Task: estimate the r²SCAN result for KYCu2P2 [P-3m1].
Answer: occupied P 3p band centre relative to EF -3.43 eV

Q: What does r2SCAN+rVV10 give for La6As2PTe3 [C2/m, no. 12]?
A: The occupied Te 5p band centre relative to EF is -3.58 eV.

Task: estimate the r²SCAN result for In5Ga4Bi2 [C2/m, no. 12].
Answer: occupied Ga 4p band centre relative to EF -3.54 eV, Bi 6s PDOS per atom integrated over occupied states 1.8, occupied Bi 6s band centre relative to EF -10.63 eV, Bi 6p PDOS per atom integrated over occupied states 3.1 and occupied Bi 6p band centre relative to EF -2.64 eV

Task: estimate the r2SCAN+rVV10 result for Ca2GaBiAs [P2_1/m, no. 11].
Answer: occupied Bi 6p band centre relative to EF -2.40 eV, As 4s PDOS per atom integrated over occupied states 1.7, occupied As 4s band centre relative to EF -10.67 eV, As 4p PDOS per atom integrated over occupied states 4.5 and occupied As 4p band centre relative to EF -2.41 eV

Q: What does r2SCAN+rVV10 give for Ge5Te6 [R-3m, no. 166]?
A: The occupied Te 5p band centre relative to EF is -2.89 eV.

Q: What does r²SCAN give for Y3SnS2 [Immm, no. 71]?
A: The occupied S 3p band centre relative to EF is -5.08 eV.